AgAl3As2Te2 (space group P-4m2), for T = 300 K
functional: r2SCAN+rVV10
median speed of heat-carrying phonons along the highest-κ direction: 1.5 km s⁻¹
median phonon lifetime (heat-carrying modes, κ_max direction): 8.6 ps